We ran r2SCAN+rVV10 on Hf₂Ti₃ZnB₈ (R3̄m, no. 166) (partner: Cu(111)) and found that its work of adhesion to Cu(111) (r2SCAN+rVV10) is 4.18 J m-2 and its ratio of work of adhesion to work of cohesion for the interface with Cu(111) (DFT, r2SCAN+rVV10) is 1.12.